r²SCAN run on Ga3SiCP2N [Pm] finished: cell volume (Z = 1) = 120.1 Å³
LC-ωPBE run on Ba3SiO [Pm-3m] finished: cell volume = 152.2 Å³, number of atoms in the cell = 5, volume per atom = 30.45 Å³
PBEsol run on CaYSe₂ [P4/mmm] finished: cell volume (4 atoms) = 95.05 Å³
r²SCAN run on 27R-SiC [R3m] finished: cell volume (hexagonal axes) = 557.5 Å³, number of formula units Z = 27
SevenNet-l3i5 (machine-learned potential) run on Co₂Pd₃ [R3̄m] finished: cell volume (hexagonal axes, 15 atoms) = 207.0 Å³
r²SCAN run on CoAlB₄ [Cmmm] finished: cell volume (Z = 4) = 195.4 Å³, volume per atom = 8.140 Å³
PET-OMAD-S (machine-learned potential) run on PtCuAl₂ [P2/m] finished: cell volume (Z = 1) = 55.86 Å³
r²SCAN run on Pd4Au4Ag [I4/mmm] finished: cell volume (18 atoms) = 292.9 Å³, volume per atom = 16.27 Å³
PBEsol run on CsCl-type ScCd finished: cell volume (2 atoms) = 42.37 Å³
PBEsol run on ZrNbC [R3m] finished: cell volume (hexagonal axes, 9 atoms) = 136.7 Å³
r²SCAN run on NaBa₄Lu₃H₆O₆ [R3̄c] finished: cell volume (hexagonal axes) = 1886 Å³, number of formula units Z = 6
PBEsol run on LiNd₂O₃H [Immm] finished: cell volume (14 atoms) = 155.1 Å³, volume per atom = 11.08 Å³
PET-OMat-S (machine-learned potential) run on Pd₃Ag₂Sn [Cmmm] finished: cell volume = 203.5 Å³, number of formula units Z = 2, volume per atom = 16.96 Å³
MS-PBEl run on CaCo₂Si₂N [I4/mmm] finished: cell volume = 164.1 Å³, number of atoms in the cell = 12
rVV10 run on K2Ca(CO3)2 [R-3m] finished: cell volume (hexagonal axes) = 453.1 Å³, number of atoms in the cell = 33, volume per atom = 13.73 Å³
GAM run on rutile MgF2 [P42/mnm] finished: cell volume (6 atoms) = 67.59 Å³
r2SCAN+rVV10 run on C7H8N2O [C2/c] finished: cell volume = 1290 Å³, number of atoms in the cell = 144
PBE run on wurtzite AlSb [P6₃mc] finished: cell volume (Z = 2) = 120.4 Å³
r²SCAN run on TiCr₂Ga₅ [I4/mmm] (remark: not the ground state) finished: cell volume = 242.5 Å³, number of formula units Z = 2
r²SCAN run on BaHfTi₅O₃N₅ [I4/mmm] finished: cell volume = 691.2 Å³, number of formula units Z = 4
r2SCAN+rVV10 run on Ba₃GeO [Pm3̄m] finished: cell volume (5 atoms) = 152.6 Å³
r²SCAN run on CuSiAsSe [R3m] finished: cell volume (hexagonal axes, Z = 3) = 247.9 Å³
BEEF-vdW run on weissbergite (TlSbS₂) finished: cell volume = 493.8 Å³, number of atoms in the cell = 16
revTPSS run on Ni₄SiGe₃ [Pm] finished: cell volume (8 atoms) = 99.28 Å³